Computed values

BaSrCl$_4$ in P4/mmm was studied in PET-MAD-S 1.6 (machine-learned potential), where its formation enthalpy equals -2.92 eV/atom. Within DFT (r2SCAN), Er$_2$O$_2$S in P$\bar{3}$m1 is found to have a modulus of elasticity in shear of 76.2 GPa, an elastic modulus (E) of 193 GPa, a lateral contraction ratio ν of 0.26, a D$_{calc}$ of 8.38 g/cm^3, a bulk modulus (K) of 137 GPa and a Ranganathan–Ostoja-Starzewski anisotropy index of 0.12. As measured, it has a density of 8.16 g/cm³ (X-ray). Ag8SF6 in R-3 was studied in DFT (r2SCAN), where its hull distance equals 11 meV per atom, its cohesion energy equals 3.05 eV/atom and its D$_{calc}$ equals 7.02 g/cm^3. Zn2GaAsO6 in C2/c was studied in DFT (r2SCAN), where its m$_e$* equals 0.27 m0. Within DFT (r2SCAN), sulfur replacing nitrogen in Y$_6$In$_2$NO in Fm$\bar{3}$m (14.3% S) is found to have an a of 9.627 Å, an average nearest-neighbor distance at the 6-coordinate dopant site of 2.542 Å and a ΔV/V (per-atom volumes) of 1.497 %. Within DFT (r2SCAN), Cr$_2$MnCo in P4mm is found to have an absolute value of the nuclear quadrupole coupling constant of cobalt of 9.45 MHz and a Co NQR frequency ν$_{NQR}$ (highest line) of 2.03 MHz. Within DFT (r2SCAN), RhPdZnGa in F$\bar{4}$3m is found to have a calculated E$_g$ of 0.00 eV. Within hybrid DFT (HSE06), the 3d5/2 core orbital of indium in In$_2$Si$_2$O$_7$ in C2/m is found to have a binding energy with respect to the top of the valence band of 439.42 eV. Nb$_2$Rh$_2$SnGe in Pm was studied in DFT (r2SCAN), where its avg. Bader charge (Nb) equals 1.35 e, its avg. Bader charge (Rh) equals -1.30 e, its avg. Bader charge (Sn) equals 0.09 e and its avg. Bader charge (Ge) equals -0.20 e. Within rMS-RPBEl, La$_2$RhGe in Amm2 is found to have a formation enthalpy of -0.80 eV/atom. SnSiSe3 in P21/c was studied in r2SCAN+rVV10, where its formation enthalpy equals -0.48 eV/atom. LaZn$_3$BiSb$_2$ in R3m was studied in a learned potential, on a structure that the potential relaxed and DFT didn't, where its volume of the MLFF-optimized structure without DFT optimization equals 27.15 Å³ per atom, its formation energy from a machine-learning potential on its own relaxed structure without DFT relaxation equals -0.394 eV/atom and its MLP-predicted formation energy with respect to competing phases for a structure relaxed by the MLP only, without DFT equals 73 meV per atom. CaZr$_2$Ir$_2$ in I4/mmm (-1.5% biaxial strain in the (001) plane) was studied in PET-OMAD-S (machine-learned potential), where its lowest ω$_{opt}$(Γ) (< 0 if imaginary) equals 101.8 1/cm. Within r2SCAN+rVV10, TiRuTeO$_7$ in P2$_1$/c is found to have an atomic volume of 10.8 Å³ per atom. Within HSE06 + spin-orbit coupling, hole carriers in AgAlSe$_2$ in P$\bar{4}$m2 is found to have a Seebeck coefficient α for a doping density of 1e+18/cm³ at 900 K of 776 μV K⁻¹, a Seebeck coefficient α for a doping density of 1e+19/cm³ at 900 K of 577 μV K⁻¹, a Seebeck coefficient α for a doping density of 1e+20/cm³ at 900 K of 382 μV K⁻¹ and a Seebeck coefficient α for a doping density of 1e+21/cm³ at 900 K of 196 μV K⁻¹. Within hybrid DFT (HSE06), a complex of tungsten replacing hafnium and a hafnium vacancy in HfZrO$_4$ in Pc (an ordered alloy) (remark: W_Hf–v_Hf(-5) may not be converged; some electrons of W_Hf–v_Hf(-7) may be the host's own; W_Hf–v_Hf(-7) may not be converged; W_Hf–v_Hf can rearrange into a lower defect; a level of W_Hf–v_Hf may be missing) is found to have a charge-state transition level (5-/7-) referenced to the VBM of 5.37 eV and a charge-state transition level (5-/7-) under the CBM of 0.21 eV.